Calculations on TaWGe (P3m1) with PBEsol yield a Debye temperature ΘD from the average sound velocity of 277.4 K.